Computed values

- Ga2Rh3Mg3B (space group P-62m, no. 189): r2SCAN density of electronic states at εF 0.30 per eV per atom
- Ga2Ca (space group P6_3/mmc, no. 194), electrons in the conduction band: r2SCAN+SOC (remark: The undoped crystal's own electrons and holes change the coefficient by 10 μV/K or more up to 10²¹ per cm³ at 300 K, up to 10²¹ at 600 K and up to 10²¹ at 900 K, and the second set's often at heavier doping and lower temperature too. Those values hang on the overlap, and on giving electrons and holes the same relaxation time. r2SCAN can close a real gap. HSE06 gives these bands no gap) thermoelectric power at 600 K and a carrier density of 1e+18 cm⁻³ -26 uV/K, thermoelectric power at 600 K and a carrier density of 1e+19 cm⁻³ -27 uV/K, thermoelectric power at 600 K and a carrier density of 1e+20 cm⁻³ -30 uV/K, thermoelectric power at 600 K and a carrier density of 1e+21 cm⁻³ -43 uV/K
- interface between Ti and amorphous HfSiO4: r2SCAN with HSE06 band edges (remark: a learned potential made the glass; doubtful) p-SBH 4.861 eV
- InMgCa (space group P4/nmm, no. 129), at 1 GPa: r2SCAN lowest zone-center optical phonon frequency (negative if imaginary) 75.25 1/cm
- Ba2CaB2O6 (space group C2/m, no. 12), Li substituting for Ca (Li_Ca), in the growth that favours it most: r2SCAN with HSE06 band edges (remark: further charges may be stable) formation energy with the Fermi level at midgap -0.28 eV
- CoSb3 (space group Im-3): PET-OMAD, harmonic, on a structure that the potential relaxed and DFT didn't (remark: without LO-TO splitting) highest-frequency Γ mode without LO–TO splitting 270 1/cm; vs experimental value: highest zone-centre phonon = 275 cm⁻¹ (skutterudite, infrared-active Fu mode, far-infrared reflection)
- Y13Gd3O24 (space group C2, no. 5): r2SCAN theoretical band gap of the nonpolar reference structure 3.60 eV
- Ni6Be5B (space group Cmmm): r2SCAN cell volume per atom 8.5 Å3/atom